Computed values

cristobalite-type BAsO4 (space group I-4) by DFT (r2SCAN) (remark: doubtful) => hole mass (harmonic mean over directions) 2.115 m_e